DFT results

formula, space group, theory, result
SmNiIn, P-62m, r²SCAN, bare intraband plasma frequency ħω_p 3.52 eV; smallest principal Drude plasma energy ħω_p 2.94 eV; ħω of the lowest plasmon 13.08 eV; solar absorptance α_s (opaque) 43 %; daylight transmission at 10 nm thickness 21 %; width of the hyperbolic frequency range 0.00 eV
CoPtBe₂, #225, r²SCAN, bare intraband plasma frequency ħω_p 5.80 eV; ħω of the lowest plasmon 22.93 eV; plasmonic FOM (−Re ε/Im ε) at 633 nm 0.02; solar absorptance α_s (opaque) 38 %; daylight transmission at 10 nm thickness 17 %; mean imaginary dielectric constant ε₂ due to interband transitions at wavelengths of 800 to 2500 nm 25
SrNi₅Sn₂, #71, r²SCAN, bare intraband plasma frequency ħω_p 3.45 eV; smallest principal Drude plasma energy ħω_p 3.21 eV; ħω of the lowest plasmon 13.53 eV; plasmonic FOM (−Re ε/Im ε) at 633 nm 0.52; solar absorptance α_s (opaque) 38 %; daylight transmission at 10 nm thickness 36 %
La3Bi2Se, Immm, r2SCAN+rVV10, bare intraband plasma frequency ħω_p 3.24 eV; smallest principal Drude plasma energy ħω_p 3.11 eV; ħω of the lowest plasmon 0.97 eV; optical transparency window width ΔE above the plasmon 0.21 eV; solar absorptance α_s (opaque) 64 %; daylight transmission at 10 nm thickness 43 %
Ti₃Rh₂Cu, #65, r²SCAN, bare intraband plasma frequency ħω_p 3.99 eV; smallest principal Drude plasma energy ħω_p 3.37 eV; ħω of the lowest plasmon 13.75 eV; plasmonic FOM (−Re ε/Im ε) at 633 nm 0.06; solar absorptance α_s (opaque) 42 %; daylight transmission at 10 nm thickness 37 %
PrNi3In6, Pmmn, r²SCAN, bare intraband plasma frequency ħω_p 3.75 eV; smallest principal Drude plasma energy ħω_p 2.70 eV; ħω of the lowest plasmon 12.47 eV; solar absorptance α_s (opaque) 42 %; daylight transmission at 10 nm thickness 21 %; width of the hyperbolic frequency range 0.00 eV
LaCu₂Al₅, #71, r²SCAN, bare intraband plasma frequency ħω_p 4.25 eV; smallest principal Drude plasma energy ħω_p 3.87 eV; ħω of the lowest plasmon 14.37 eV; solar absorptance α_s (opaque) 37 %; daylight transmission at 10 nm thickness 13 %; width of the hyperbolic frequency range 0.00 eV
Zr₃Co₂Rh, #123, r²SCAN, bare intraband plasma frequency ħω_p 4.22 eV; smallest principal Drude plasma energy ħω_p 3.17 eV; ħω of the lowest plasmon 13.98 eV; solar absorptance α_s (opaque) 45 %; daylight transmission at 10 nm thickness 28 %; width of the hyperbolic frequency range 0.00 eV
In6GaSn2, C2/m, r²SCAN, bare intraband plasma frequency ħω_p 7.49 eV; smallest principal Drude plasma energy ħω_p 7.17 eV; ħω of the lowest plasmon 11.76 eV; plasmonic FOM (−Re ε/Im ε) at 633 nm 1.9; solar absorptance α_s (opaque) 13 %; daylight transmission at 10 nm thickness 12 %
Pd4In3Ga, R3, r²SCAN, bare intraband plasma frequency ħω_p 5.02 eV; smallest principal Drude plasma energy ħω_p 4.92 eV; ħω of the lowest plasmon 12.01 eV; plasmonic FOM (−Re ε/Im ε) at 633 nm 0.36; solar absorptance α_s (opaque) 38 %; daylight transmission at 10 nm thickness 23 %
Mg₃Pd₇Si₄, #12, r²SCAN, bare intraband plasma frequency ħω_p 4.13 eV; smallest principal Drude plasma energy ħω_p 4.00 eV; ħω of the lowest plasmon 17.05 eV; plasmonic FOM (−Re ε/Im ε) at 633 nm 0.34; solar absorptance α_s (opaque) 38 %; daylight transmission at 10 nm thickness 28 %
Mg₃In₃Sn, #176, r²SCAN, bare intraband plasma frequency ħω_p 6.07 eV; smallest principal Drude plasma energy ħω_p 5.91 eV; ħω of the lowest plasmon 11.60 eV; plasmonic FOM (−Re ε/Im ε) at 633 nm 2.6; solar absorptance α_s (opaque) 11 %; daylight transmission at 10 nm thickness 15 %